tetragonal Ir1 La2 Rh3 Si4 (P-4m2, tetragonal) | r²SCAN | lanthanum 5d density of states at the Fermi energy per eV per lanthanum atom: 0.74 | lanthanum 4f density of states at the Fermi energy per eV per lanthanum atom: 0.088 | rhodium 4d density of states at the Fermi energy per eV per rhodium atom: 0.41 | iridium 5d density of states at the Fermi energy per eV per iridium atom: 0.32 | silicon 3p density of states at the Fermi energy per eV per silicon atom: 0.26
tetragonal Mg3 Rh5 Si2 (P4/mbm, tetragonal) | r²SCAN | rhodium 4d density of states at the Fermi energy per eV per rhodium atom: 0.37 | silicon 3p density of states at the Fermi energy per eV per silicon atom: 0.27
orthorhombic ordered Cs<sub>0.5</sub>Na<sub>0.5</sub>Sb (Pnma, orthorhombic) | r2SCAN+rVV10 | antimony 5s density of states at the Fermi energy per eV per antimony atom: 0.024 | antimony 5p density of states at the Fermi energy per eV per antimony atom: 0.26